Simulation summary

r2SCAN+rVV10 predicts that CuBr-IV has a unit cell volume of 85.36 Å³ and a number of atoms in the cell of 4. PBEsol gives Ti4Ta4SiGe3 in Amm2 a volume of the unit cell of 397.5 Å³ and a number of atoms in the cell of 24. r2SCAN+rVV10 gives In4SeS3 in Pm a cell volume (8 atoms) of 196.0 Å³. PET-OMat-S (machine-learned potential) predicts that Mg7S3SeTe3 in R3m has a unit cell volume (hexagonal axes, Z = 3) of 1184 Å³. PET-OMat-S (machine-learned potential) gives C14 ScFe2 a unit cell volume of 168.8 Å³ and a number of formula units Z of 4. HSE06 predicts that Rb2MgI4 in I4/mmm has a volume of the conventional unit cell (Z = 2) of 621.1 Å³. r2SCAN+rVV10 gives La3SnS6 in Cmc21 a volume of the unit cell (40 atoms) of 1061 Å³. PET-OMAD-S (machine-learned potential) gives Zn4SSe3 in P4/mmm a cell volume of 141.7 Å³ and a number of formula units Z of 1. r2SCAN gives Sc2Ti3Si4 in Pnma a unit-cell volume (36 atoms) of 592.6 Å³. vdW-DF2 predicts that Au4PbSnP4 in Amm2 has a unit cell volume of 478.7 Å³ and a number of atoms in the cell of 20. r2SCAN predicts that Sr2GeO3 in P-3 has a conventional cell volume (Z = 2) of 201.1 Å³. PBEsol gives B2 MgGd a unit cell volume (Z = 1) of 54.01 Å³ and a volume per atom of 27.01 Å³. WC gives CsRbHgGeSe4 in I222 a unit-cell volume (16 atoms) of 486.8 Å³. r2SCAN gives cubic SrTiO3 in Pm-3m a volume of the unit cell of 59.65 Å³ and a number of formula units Z of 1. r2SCAN predicts that MnRuRhSn in F-43m has a cell volume V of 242.4 Å³, a number of formula units Z of 4 and a volume per atom of 15.15 Å³. LDA predicts that CaAg2In in P4/mmm has a unit cell volume of 81.88 Å³ and a number of formula units Z of 1.